Compound; Space group; Method; Remark; Result
L21 Zr2TiAl; -; GGA-PBE; -; magnetic moment 0.00 μB/formula unit
CaNi2Sn2O7; #139; r²SCAN; not the ground state; magnetic moment 4.00 μB per formula unit
RuPo2; #60; r2SCAN+rVV10; -; total spin moment 0.00 μB per formula unit
Na3CoIn3O8; #166; r2SCAN+U; -; magnetic moment per formula unit 1.00 μB